* monoclinic zinc diazide (Zn(N3)2) in C2: r2SCAN max. longitudinal piezo coefficient e 0.26 C/m2, longitudinal piezoelectric d constant maximised over direction 20.2 pC/N, maximum longitudinal piezoelectric voltage coefficient 426 mV m/N, maximum thickness-mode electromechanical coupling coefficient k_t² 5.0 %, highest e31,f under substrate clamping 0.37 C/m2, maximum energy harvesting figure of merit 3.4 GPa
* Ba2LaInS5 in Cmc21: r²SCAN+rVV10 and r²SCAN max. longitudinal piezo coefficient e 0.35 C/m2, longitudinal piezoelectric d constant maximised over direction 12.2 pC/N, highest piezoelectric d constant for shear deformation 25.9 pC/N, absolute value of the hydrostatic piezoelectric charge coefficient 8.0 pC/N, maximum longitudinal piezoelectric voltage coefficient 82.9 mV m/N, maximum thickness-mode electromechanical coupling coefficient k_t² 1.8 %
* rhombohedral Bi2FeAlO6 in R3: r²SCAN+U and HSE06 max. longitudinal piezo coefficient e 5.65 C/m2, longitudinal piezoelectric d constant maximised over direction 91.5 pC/N, highest piezoelectric d constant for shear deformation 180 pC/N, absolute value of the hydrostatic piezoelectric charge coefficient 28.5 pC/N, maximum longitudinal piezoelectric voltage coefficient 101 mV m/N, maximum thickness-mode electromechanical coupling coefficient k_t² 37.4 %
* Zn2Sn2Sb3P in C2: r²SCAN+rVV10 and r²SCAN max. longitudinal piezo coefficient e 0.16 C/m2, longitudinal piezoelectric d constant maximised over direction 1.8 pC/N, highest piezoelectric d constant for shear deformation 2.8 pC/N, absolute value of the hydrostatic piezoelectric charge coefficient 1.2 pC/N, maximum longitudinal piezoelectric voltage coefficient 10.9 mV m/N, maximum thickness-mode electromechanical coupling coefficient k_t² 0.2 %
* sodalite-type Li4Be3(PO4)3Cl: r2SCAN max. longitudinal piezo coefficient e 0.12 C/m2, longitudinal piezoelectric d constant maximised over direction 1.1 pC/N, highest piezoelectric d constant for shear deformation 1.8 pC/N, absolute value of the hydrostatic piezoelectric charge coefficient 0.0 pC/N, maximum longitudinal piezoelectric voltage coefficient 23.7 mV m/N, maximum thickness-mode electromechanical coupling coefficient k_t² 0.2 %
* rhombohedral BiNi2InO6 in R3: r²SCAN+U and HSE06 max. longitudinal piezo coefficient e 0.99 C/m2, longitudinal piezoelectric d constant maximised over direction 5.4 pC/N, highest piezoelectric d constant for shear deformation 6.2 pC/N, absolute value of the hydrostatic piezoelectric charge coefficient 3.7 pC/N, maximum longitudinal piezoelectric voltage coefficient 43.3 mV m/N, maximum thickness-mode electromechanical coupling coefficient k_t² 3.6 %
* orthorhombic magnesium dititanate (MgTi2O5) in Cmc21: r2SCAN max. longitudinal piezo coefficient e 1.02 C/m2, longitudinal piezoelectric d constant maximised over direction 3.6 pC/N, highest piezoelectric d constant for shear deformation 11.9 pC/N, absolute value of the hydrostatic piezoelectric charge coefficient 1.2 pC/N, maximum longitudinal piezoelectric voltage coefficient 10.3 mV m/N, maximum thickness-mode electromechanical coupling coefficient k_t² 0.7 %
* Zr2RuPdBi2 in I-42d: r2SCAN max. longitudinal piezo coefficient e 0.79 C/m2, longitudinal piezoelectric d constant maximised over direction 7.8 pC/N, highest piezoelectric d constant for shear deformation 16.8 pC/N, absolute value of the hydrostatic piezoelectric charge coefficient 0.0 pC/N, maximum longitudinal piezoelectric voltage coefficient 30.7 mV m/N, maximum thickness-mode electromechanical coupling coefficient k_t² 1.3 %
* rhombohedral SrLaON in R3m: r2SCAN max. longitudinal piezo coefficient e 2.38 C/m2, longitudinal piezoelectric d constant maximised over direction 26.0 pC/N, highest piezoelectric d constant for shear deformation 51.7 pC/N, absolute value of the hydrostatic piezoelectric charge coefficient 4.1 pC/N, maximum longitudinal piezoelectric voltage coefficient 59.4 mV m/N, maximum thickness-mode electromechanical coupling coefficient k_t² 8.8 %
* TiV3O8 in Cc: r²SCAN+U and HSE06 max. longitudinal piezo coefficient e 0.47 C/m2, longitudinal piezoelectric d constant maximised over direction 3.1 pC/N, highest piezoelectric d constant for shear deformation 4.1 pC/N, absolute value of the hydrostatic piezoelectric charge coefficient 1.2 pC/N, maximum longitudinal piezoelectric voltage coefficient 17.2 mV m/N, maximum thickness-mode electromechanical coupling coefficient k_t² 0.5 %
* BiAsN in Cm: r²SCAN+rVV10 and r²SCAN max. longitudinal piezo coefficient e 0.10 C/m2, absolute value of the hydrostatic piezoelectric charge coefficient 5.5 pC/N, maximum thickness-mode electromechanical coupling coefficient k_t² 1.3 %, highest e31,f under substrate clamping 0.13 C/m2, maximum energy harvesting figure of merit 0.41 GPa
* Y2WO6 in P212121: r2SCAN max. longitudinal piezo coefficient e 0.29 C/m2, longitudinal piezoelectric d constant maximised over direction 2.3 pC/N, highest piezoelectric d constant for shear deformation 10.7 pC/N, absolute value of the hydrostatic piezoelectric charge coefficient 0.0 pC/N, maximum longitudinal piezoelectric voltage coefficient 14.3 mV m/N, maximum thickness-mode electromechanical coupling coefficient k_t² 0.2 %
* orthorhombic Sr2YCu2MnO7 in Ima2: r²SCAN+U and PBEsol+U max. longitudinal piezo coefficient e 0.24 C/m2, longitudinal piezoelectric d constant maximised over direction 1.8 pC/N, highest piezoelectric d constant for shear deformation 3.4 pC/N, absolute value of the hydrostatic piezoelectric charge coefficient 1.1 pC/N, maximum longitudinal piezoelectric voltage coefficient 11.9 mV m/N, maximum thickness-mode electromechanical coupling coefficient k_t² 0.2 %
* orthorhombic ZnAl4S7 in Pmn21: r²SCAN+rVV10 and r²SCAN max. longitudinal piezo coefficient e 0.24 C/m2, longitudinal piezoelectric d constant maximised over direction 3.0 pC/N, highest piezoelectric d constant for shear deformation 8.2 pC/N, absolute value of the hydrostatic piezoelectric charge coefficient 1.5 pC/N, maximum longitudinal piezoelectric voltage coefficient 55.9 mV m/N, maximum thickness-mode electromechanical coupling coefficient k_t² 1.0 %
* trigonal InCrVF6 in P312: r²SCAN+U and HSE06 max. longitudinal piezo coefficient e 0.10 C/m2, longitudinal piezoelectric d constant maximised over direction 3.1 pC/N, highest piezoelectric d constant for shear deformation 6.2 pC/N, absolute value of the hydrostatic piezoelectric charge coefficient 0.0 pC/N, maximum longitudinal piezoelectric voltage coefficient 46.2 mV m/N, maximum thickness-mode electromechanical coupling coefficient k_t² 0.2 %
* rhombohedral calcium zirconium trioxide (CaZrO3) in R3c: r2SCAN max. longitudinal piezo coefficient e 1.86 C/m2, longitudinal piezoelectric d constant maximised over direction 11.9 pC/N, highest piezoelectric d constant for shear deformation 16.7 pC/N, absolute value of the hydrostatic piezoelectric charge coefficient 6.3 pC/N, maximum longitudinal piezoelectric voltage coefficient 53.9 mV m/N, maximum thickness-mode electromechanical coupling coefficient k_t² 7.9 %